Within r²SCAN, La2MgO2Se2 in P-4m2 is found to have a mean electron mass of 0.72 m_e.
A Zn_In-H_i pair in bixbyite In2O3 in Ia-3 was studied in HSE06, where its binding energy (positive if they attract) (Fermi level at mid-gap) equals 0.86 eV, its binding energy (positive if they attract) (Fermi level at the conduction band's bottom) equals 0.86 eV and its binding energy (positive if they attract) (between neutral defects) equals 2.65 eV.
Within r²SCAN, La2FeIr3P4 in P-4m2 is found to have a states at the Fermi level of 0.47 per eV per atom.
Within r2SCAN+rVV10, Hg3ZrS2Cl6 in P21/c is found to have an electron mass (at 17° from the normal to the ab plane) of 1.1 m_e, an electron mass (along b) of 1.4 m_e and an electron mass (at 17° from a) of 1.6 m_e.
Rh2TaSi in I4/mmm was studied in r²SCAN (remark: metallic, and in good metals electrons carry most of the heat), where its bulk over shear modulus equals 4.88, its longitudinal sound speed equals 5.21 km/s, its transverse sound speed equals 2.09 km/s, its mean sound speed equals 2.37 km/s, its Debye temperature equals 291 K and its minimum lattice thermal conductivity equals 0.89 W/(m K).
ordered CsNi2Se1.5S0.5 in Amm2 was studied in PBEsol+DMFT, where its theoretical band gap equals 0.00 eV.
LiTbP4O12 in C2/c was studied in r²SCAN, where its nearest neighbours (P–O) equals 1.49 Å, its nearest neighbours (Li–O) equals 1.96 Å and its nearest neighbours (Tb–O) equals 2.30 Å.
Within r²SCAN, Ba6Ca2Ru3TaO18 in Cm is found to have a sizes of spin moments (with spin-orbit coupling, Ru) of 1.43 μB.